Computed values

With r2SCAN with spin–orbit coupling, we obtain for p-type carriers in Pb2ZrTiO6 (space group I4mm) a Seebeck coefficient at 900 K and a carrier concentration of 1e+18 cm⁻³ of 645 uV/K, a Seebeck coefficient at 900 K and a carrier concentration of 1e+19 cm⁻³ of 447 uV/K, a Seebeck coefficient at 900 K and a carrier concentration of 1e+20 cm⁻³ of 255 uV/K and a Seebeck coefficient at 900 K and a carrier concentration of 1e+21 cm⁻³ of 105 uV/K.
With DFT-PBEsol, we obtain for WCrO6 (space group P4/nmm) (at 15 GPa) (remark: doubtful: the cell isn't fully relaxed) a V/N of 12.1 Å³ per atom.